Simulation summary

Formula; Space group; Functional; Result
Nd3Y3Mg23; R3m; DFT-r2SCAN; "unit cell volume (hexagonal axes) 2201 Å³; number of atoms in the cell 87; volume per atom 25.30 Å³"
L10 AuCu; P4/mmm; DFT-PBE; "unit cell volume 30.01 Å³; number of atoms in the cell 2"
Ni3CrSe2S2; Cmm2; DFT-r2SCAN; "unit cell volume 294.9 Å³; number of atoms in the cell 16"
orthorhombic Cs2MnSnO4; Pca2_1; r2SCAN+U; unit cell volume (64 atoms) 1308 Å³